Calculated properties

| Crystal | Symmetry | Method | Result |
|---|---|---|---|
| BaPtAg₂In₄ | R-3m, #166 | DFT-r2SCAN | interband contribution to ε2 at 3 eV 10; interband contribution to ε2 at 5 eV 4.1 |
| YCu₄Zn | F-43m, #216 | DFT-r2SCAN | interband contribution to ε2 at 0.5 eV 51; interband contribution to ε2 at 0.75 eV 40; interband contribution to ε2 at 1 eV 30; interband contribution to ε2 at 1.25 eV 29; interband contribution to ε2 at 1.5 eV 28; interband contribution to ε2 at 2 eV 27 |